First-principles data

r²SCAN gives Pd6Ag3Ga (P21/m) a unit cell volume (20 atoms) of 310.6 Å³ and a volume per atom of 15.53 Å³.